Computed values

ZnAlSbTe [Pmm2], wavelength: 248 by DFT-HSE06 => HSE06 refractive index at 248 nm 2.83, optical birefringence at a wavelength of 248 nm based on the HSE06 electronic structure 0.352